Simulation summary

crystal; symmetry; functional; remark; result
ZrPdAu; I4mm, No. 107; r2SCAN+rVV10; -; magnetic moment per formula unit 0.00 μB
TlCl; P213; r2SCAN+rVV10; -; total magnetic moment 0.00 μB/formula unit
ScAl4N5; R3m, No. 160; HSE06 hybrid DFT; -; net magnetic moment 0.00 μB per formula unit
La2SeS2; Pnma, No. 62; HSE06+D3; -; total magnetic moment per formula unit 0.00 μB
Sr8GaV3O16; C2/m, No. 12; r2SCAN+U; the magnetic order is undecided; net moment 2.00 μB/formula unit
SrTa4W3As2; P4/mmm; r2SCAN meta-GGA; -; net moment m per formula unit 0.00 μ_B
TiVCN; P3m1, No. 156; GGA-PBE; another spin order may be lower; magnetic moment per formula unit 0.66 μB
In2Ga4O9; C2/m; r2SCAN meta-GGA; -; total spin moment per formula unit 0.00 μB
Cs2BaP2O7; P21/c, No. 14; r2SCAN+rVV10; -; total magnetic moment per formula unit 0.00 μB
FeCoB; P4/mbm, No. 127; r2SCAN meta-GGA; -; magnetic moment 3.73 μB/formula unit
Y2O3; R-3; r2SCAN meta-GGA; -; magnetic moment 0.00 μB per formula unit
ZnMnPO5; C2/c, No. 15; r2SCAN meta-GGA; other calculations of this phase find no net moment; magnetic moment 4.0 μB/formula unit
CoNi3Cu3; Imm2, No. 44; GGA-PBEsol; another spin order may be lower; net moment m per formula unit 2.67 μ_B
FeCuSn; Cmcm, No. 63; GGA-PBEsol; -; magnetic moment 0.00 μB/formula unit
NaPaN2; I41/amd, No. 141; r2SCAN meta-GGA; -; magnetic moment per formula unit 0.00 μB
Cu2Ni3O5; C2/m, No. 12; PBE+U; -; net magnetic moment 0.00 μB/formula unit
Zn3Re4Si5O6N10; R3m, No. 160; GGA-PBEsol; -; total magnetic moment per formula unit 0.00 μB
Sr2Mn2SnO8; C2/m, No. 12; HISS; other calculations of this phase find no net moment; net magnetic moment 6.00 μB/formula unit
FeHf2ZrN5; P1; r2SCAN meta-GGA; -; magnetic moment per formula unit 0.00 μB
CsK6Lu7Hf5O24; P1; r2SCAN meta-GGA; -; total magnetic moment 0.00 μB/formula unit
RuCo; R-3m, No. 166; vdW-DF2; not the ground state; total spin moment 1.12 μB/formula unit
CaPtCuZn4; Cmmm; r2SCAN meta-GGA; -; net moment per formula unit 0.00 μB
VReS2Te2; P-6m2, No. 187; r2SCAN+D3(BJ); another spin order may be lower; magnetic moment per formula unit 1.37 μB
Li3DySb2; P-3m1; r2SCAN meta-GGA; 4f moments left out; magnetic moment 0.00 μB/formula unit
Ca2Pd7Zn10; R3m, No. 160; r2SCAN meta-GGA; -; M_tot 0.00 μB per formula unit
MnFeCo6; Amm2, No. 38; r2SCAN meta-GGA; -; total magnetic moment per formula unit 17.69 μB
CaSnO3; R-3, No. 148; r2SCAN meta-GGA; -; magnetic moment 0.00 μB per formula unit
ZnCr2(PO4)2; C2/c, No. 15; r2SCAN+U; -; magnetic moment 0.00 μB per formula unit
LuFe6GaGe5; P-6m2, No. 187; GGA-PBE; -; net magnetic moment 0.00 μB per formula unit
Sr4H4I3Cl; Pmm2, No. 25; r2SCAN+rVV10; -; magnetic moment 0.00 μB/formula unit
Pa3HfCo4Sn4; P-43m, No. 215; r2SCAN meta-GGA; -; magnetic moment per formula unit 0.00 μB
HfCo5; P6/mmm, No. 191; r2SCAN meta-GGA; -; net magnetic moment 7.51 μB/formula unit